Formula & Symmetry & System & Functional & Maximum PF/τ at room temperature [×10¹⁰ W/(m K² s)] & Maximum PF/τ at 600 K [×10¹⁰ W/(m K² s)] & Maximum PF/τ at 900 K [×10¹⁰ W/(m K² s)] \\
\hline
rhombohedral CdS & R3m & hole-type charge carriers & HSE06 + SOC & 11 & 31 & 53 \\